DFT results

With r²SCAN+U, we obtain for BaV3(BO3)4 in P1 an electron effective mass of 25.00 mₑ.
Calculations on Li3Mn4O8 in C2/m with r²SCAN+U yield a me* along b of 1.2 mₑ, an electron effective mass at 26° from the normal to the ab plane of 3.0 mₑ and an electron effective mass along a direction 6° from [10−1] of 13 mₑ.